Computed values

Within r2SCAN with spin–orbit coupling, ordered Rb0.5Na0.5AlBr4 [R-3] is found to have a valence-band spin-splitting energy of 0.00 meV, a valence-band spin-splitting coefficient α of 0.00 eV Å, a conduction-electron spin splitting of 0.00 meV and a conduction-band spin-splitting constant α of 0.00 eV Å.